## Zn₅Mg₇Ca [Imm2]
DFT (r2SCAN) results
compression modulus: 51 GPa

## CaSc3Au4 [R-3m]
DFT (r2SCAN) results
volume-normalized absorption cross section of a small nanosphere in water (400–700 nm): 29 μm²/μm³
volume-normalized absorption cross section of a small nanosphere in water (700–1350 nm): 7.4 μm²/μm³

## Sb₂Te₂Se [R3m]
HSE06+SOC results
σ/τ (undoped, 300 K): 0.0035 ×10¹⁸ per Ω m s
σ/τ (undoped, 600 K): 0.19 ×10¹⁸ per Ω m s
σ/τ (undoped, 900 K): 1.1 ×10¹⁸ per Ω m s

## CdLi₄Ge₂Te₂Se₅ [P1]
r²SCAN+rVV10 results
ρ_calc: 4.34 g/cm^3
decomposition energy (negative if stable): 15 meV atom⁻¹
cohesive energy E_c: 3.25 eV per atom

## AuBa₂Si [R3m]
MS-B86bl results
density of states within about 0.2 eV of the Fermi energy: 0.701 states/eV per atom
⟨v_F⟩: 3.224 10⁵ m/s

## PdCs₂F₃Cl [Amm2]
PET-MAD-S 1.6+D3(BJ) (machine-learned potential) results
lowest optical phonon frequency at Γ (imaginary shown as negative): 55.64 cm^-1

## MnLuAsTe(111) slab [P4/nmm]
r²SCAN+rVV10 results
WF: 4.03 eV

## CsYFeCl6 [C2]
r²SCAN+U+rVV10 results
volume per atom: 32.8 A^3/atom